First-principles data

r²SCAN, intrinsic part, bands filled at 300 K run on rhombohedral Bi2Sn2Te3 (R-3m, no. 166) finished: spin-Hall conductivity (SHC) at the r²SCAN level = 237 ħ/e S/cm, collinear spin Hall conductivity from r2SCAN with spins parallel to the spin current = 172 ħ/e S/cm